First-principles data

hexagonal Xe (P63/mmc, No. 194), under 1.5 GPa
functional: r2SCAN+D3(BJ)
minimum optical phonon frequency ω_min at the Γ point (imaginary modes negative): 32.38 cm^-1

tetragonal AgCuIn2S4 (I-42m, No. 121)
functional: r²SCAN
minimum optical phonon frequency ω_min at the Γ point (imaginary modes negative): 48.68 cm^-1

rhombohedral ordered In0.6Ga0.4As0.4Sb0.6 (R3m, No. 160)
functional: PET-MAD-S 1.6+D3(BJ) (machine-learned potential)
minimum optical phonon frequency ω_min at the Γ point (imaginary modes negative): 30.07 cm^-1
average κ_L at 300 K: 12.79 W/(m·K)
κ_L perpendicular to c at 300 K: 13.99 W/(m·K)
κ_l,avg (300 K, no isotope scattering): 12.88 W/(m·K)

tetragonal ordered CdS0.5Se0.25Te0.25 (P-4m2, No. 115)
functional: PBEsol
minimum optical phonon frequency ω_min at the Γ point (imaginary modes negative): 32.32 cm^-1

SrNiAuCd (R3m)
functional: MACE-MPA-0 (machine-learned potential)
minimum optical phonon frequency ω_min at the Γ point (imaginary modes negative): 63.43 cm^-1

In4NP2Bi (Pmm2)
functional: r²SCAN
remark: doubtful: differences from other cells or methods may come from unequal k-meshes, smearings or other settings
minimum optical phonon frequency ω_min at the Γ point (imaginary modes negative): 24.89 cm^-1

rhombohedral Pd2CuSn4 (R-3m, No. 166), (10-10)-plane biaxial strain: +0.8%
functional: MACE-MPA-0 (machine-learned potential)
minimum optical phonon frequency ω_min at the Γ point (imaginary modes negative): 46.14 cm^-1

trigonal Li2AgIrCl6 (P-3m1, No. 164)
functional: r²SCAN
minimum optical phonon frequency ω_min at the Γ point (imaginary modes negative): -60.94 cm^-1

KNa3S2 (P-4m2)
functional: PBEsol
minimum optical phonon frequency ω_min at the Γ point (imaginary modes negative): 85.60 cm^-1
average ε_∞: 3.501
average κ_L at 300 K: 1.378 W/(m·K)
κ_L perpendicular to c at 300 K: 1.487 W/(m·K)
c-axis component of the lattice thermal conductivity tensor at 300 K: 1.158 W/(m·K)
κ_l,avg (300 K, no isotope scattering): 1.379 W/(m·K)

trigonal Li2TiN2 (P-3m1, No. 164), +2.4% strain applied along the [1-100] axis
functional: r²SCAN
minimum optical phonon frequency ω_min at the Γ point (imaginary modes negative): -48.90 cm^-1
average ε_∞: 8.878
n_avg (long-wavelength limit, mean over directions): 2.980

cubic Ba2VSbO6 (Fm-3m, No. 225)
functional: r²SCAN
remark: doubtful: the run may have ended in a false, metastable or unconverged electronic or spin state
minimum optical phonon frequency ω_min at the Γ point (imaginary modes negative): -986.9 cm^-1

rhombohedral V2CSe2 (R-3m, No. 166)
functional: rVV10
minimum optical phonon frequency ω_min at the Γ point (imaginary modes negative): 102.1 cm^-1

monoclinic NbSn2PtSe8 (P2/m, No. 10)
functional: rVV10
minimum optical phonon frequency ω_min at the Γ point (imaginary modes negative): -77.89 cm^-1

CsRbH2Cl4 (I422)
functional: PBEsol
minimum optical phonon frequency ω_min at the Γ point (imaginary modes negative): 38.12 cm^-1
average ε_∞: 2.558
n_avg (long-wavelength limit, mean over directions): 1.599
refractive index difference n_e − n_o: -0.108

orthorhombic ReRh2 (Cmcm, No. 63), (010) biaxial strain, ε_∥ = +2%, ε_⊥ = 0
functional: PBEsol
minimum optical phonon frequency ω_min at the Γ point (imaginary modes negative): 99.61 cm^-1

cubic CoNiZnSn (F-43m, No. 216)
functional: HSE06
remark: doubtful
minimum optical phonon frequency ω_min at the Γ point (imaginary modes negative): 155.6 cm^-1